Calculated properties

r2SCAN+U+rVV10 gives K$_3$CaCr$_2$Cl$_9$ in No. 164 a net moment per formula unit of 8.00 μB. EV93 predicts that TbZn$_3$ in No. 62 (remark: another spin order may be lower) has a net moment per formula unit of 6.16 μB. r2SCANh gives Ga$_4$As$_3$P in No. 215 a net moment per formula unit of 0.00 μB. vdW-DF-cx+SOC gives VWS2Te2 in P3m1, trigonal (remark: another spin order may be lower) a net moment per formula unit of 0.74 μB. DFT (r2SCAN) predicts that TiWO$_4$ in No. 14 has a net moment per formula unit of 0.00 μB. r2SCAN+rVV10 gives TlBi2AuTe4 (thallium bismuth gold telluride) in R-3m, rhombohedral a net moment per formula unit of 0.00 μB. DFT (r2SCAN) gives CaBi$_2$TeSe$_3$ in No. 62 a net moment per formula unit of 0.00 μB. DFT (r2SCAN) predicts that Fe$_5$Zn$_3$Sb in No. 87 has a net moment per formula unit of 13.44 μB.